DFT results

With DFT (r2SCAN), we obtain for ordered Ba0.25Ca0.75Au (space group P4/mmm, #123) an absorption of a small sphere in water (400 to 700 nm) of 32 μm²/μm³ and an absorption of a small sphere in water (700 to 1350 nm) of 8.5 μm²/μm³.
Calculations on magnesium palladium antimonide (MgPd15Sb4) (space group P4/mmm, #123) with DFT (r2SCAN) yield an absorption of a small sphere in water (400 to 700 nm) of 13 μm²/μm³ and an absorption of a small sphere in water (700 to 1350 nm) of 3.5 μm²/μm³.
Calculations on intermetallic BaAg3Ga2 (space group Cmcm, #63) with DFT (r2SCAN) yield an absorption of a small sphere in water (400 to 700 nm) of 19 μm²/μm³ and an absorption of a small sphere in water (700 to 1350 nm) of 4.6 μm²/μm³.
With DFT (r2SCAN), we obtain for Ta5Mo3 (space group P2/m) an absorption of a small sphere in water (400 to 700 nm) of 12 μm²/μm³ and an absorption of a small sphere in water (700 to 1350 nm) of 4.5 μm²/μm³.
With DFT (r2SCAN), we obtain for YScMo2C3 (space group Cm) an absorption of a small sphere in water (400 to 700 nm) of 14 μm²/μm³ and an absorption of a small sphere in water (700 to 1350 nm) of 6.0 μm²/μm³.
With DFT (r2SCAN), we obtain for Ta2GaC (space group R3m) an absorption of a small sphere in water (400 to 700 nm) of 13 μm²/μm³ and an absorption of a small sphere in water (700 to 1350 nm) of 5.1 μm²/μm³.
With DFT (r2SCAN), we obtain for intermetallic Ca6GaSn2 (space group P-62m, #189) an absorption of a small sphere in water (400 to 700 nm) of 26 μm²/μm³ and an absorption of a small sphere in water (700 to 1350 nm) of 5.4 μm²/μm³.
Calculations on calcium iridium oxide (Ca2Ir3O8) (space group R-3m, #166) with DFT (r2SCAN) yield an absorption of a small sphere in water (400 to 700 nm) of 1.7 μm²/μm³ and an absorption of a small sphere in water (700 to 1350 nm) of 19 μm²/μm³.
With DFT (r2SCAN), we obtain for Ba2NiPdIn4 (space group Amm2) an absorption of a small sphere in water (400 to 700 nm) of 21 μm²/μm³ and an absorption of a small sphere in water (700 to 1350 nm) of 7.3 μm²/μm³.
Calculations on HgZnF5 (space group C2/c) with DFT (r2SCAN) yield an absorption of a small sphere in water (400 to 700 nm) of 23 μm²/μm³ and an absorption of a small sphere in water (700 to 1350 nm) of 18 μm²/μm³.
Calculations on Ba2Ni2Ga (space group C2/c) with DFT (r2SCAN) yield an absorption of a small sphere in water (400 to 700 nm) of 21 μm²/μm³ and an absorption of a small sphere in water (700 to 1350 nm) of 6.0 μm²/μm³.
With DFT (r2SCAN), we obtain for intermetallic Y3Ru2Sn (space group P4/mmm, #123) an absorption of a small sphere in water (400 to 700 nm) of 16 μm²/μm³ and an absorption of a small sphere in water (700 to 1350 nm) of 4.8 μm²/μm³.
With DFT (r2SCAN), we obtain for intermetallic MgTa2Ir3 (space group P4/mmm, #123) an absorption of a small sphere in water (400 to 700 nm) of 11 μm²/μm³ and an absorption of a small sphere in water (700 to 1350 nm) of 6.1 μm²/μm³.
With DFT (r2SCAN), we obtain for ordered Zr4.5Ti0.5In (space group P4/mmm, #123) an absorption of a small sphere in water (400 to 700 nm) of 15 μm²/μm³ and an absorption of a small sphere in water (700 to 1350 nm) of 4.1 μm²/μm³.
Calculations on A15 Mo3Sn (space group Pm-3n, #223) with DFT (r2SCAN) yield an absorption of a small sphere in water (400 to 700 nm) of 9.0 μm²/μm³ and an absorption of a small sphere in water (700 to 1350 nm) of 4.4 μm²/μm³.
With DFT (r2SCAN), we obtain for intermetallic CaCu2In (space group Pnma, #62) an absorption of a small sphere in water (400 to 700 nm) of 22 μm²/μm³ and an absorption of a small sphere in water (700 to 1350 nm) of 3.8 μm²/μm³.